Computed values

## PdHfSi (Pnma, no. 62), positive charge carriers (holes)
HSE06 + SOC results
Seebeck coefficient (1e+18 cm⁻³ doping, 900 K): -7 uV/K
Seebeck coefficient (1e+19 cm⁻³ doping, 900 K): -5 uV/K
Seebeck coefficient (1e+20 cm⁻³ doping, 900 K): 9 uV/K
Seebeck coefficient (1e+21 cm⁻³ doping, 900 K): 66 uV/K

## rock-salt LuS
r²SCAN results
remark: metallic, and in good metals electrons carry most of the heat
κe (Wiedemann–Franz, 300 K): 28 W/mK
B/G: 2.21
P-wave velocity VP: 4.47 km/s
transverse sound velocity: 2.37 km/s
average speed of sound: 2.65 km/s
Debye temperature θD: 295 K
minimum lattice thermal conductivity: 0.71 W/mK